{"formula": "ZrYbO3", "sg": "R3c", "xc": "r²SCAN", "unit-cell volume (hexagonal axes, Z = 6) [Å³]": 399.3}
{"formula": "OsRb2O4", "sg": "I-42m", "xc": "OFR2", "cell volume V [Å³]": 336.5, "number of formula units Z": 2}
{"formula": "Ti4CN", "sg": "I-4m2", "xc": "GFN1-xTB (tight binding)", "cell volume (Z = 2) [Å³]": 150.0}
{"formula": "ordered Sn0.5Ge0.5O2", "sg": "Cmmm", "xc": "rigid-ion Morse (force field)", "unit-cell volume [Å³]": 127.6, "number of atoms in the cell": 12}
{"formula": "LuNaO2", "sg": "P6_3/mmc", "xc": "r²SCAN", "cell volume V (8 atoms) [Å³]": 106.5, "volume per atom [Å³]": 13.31}
{"formula": "A15 V3Si", "sg": "Pm-3n", "xc": "PET-OMat-S (machine-learned potential)", "cell volume V (Z = 2) [Å³]": 104.0, "volume per atom [Å³]": 12.99}
{"formula": "Cu3Ru", "sg": "P-6m2", "xc": "vdW-DF-C09", "unit cell volume [Å³]": 48.49, "number of formula units Z": 1}
{"formula": "KMgSb", "sg": "P4/nmm", "xc": "PET-OMAD-S (machine-learned potential)", "unit cell volume [Å³]": 186.4, "number of formula units Z": 2}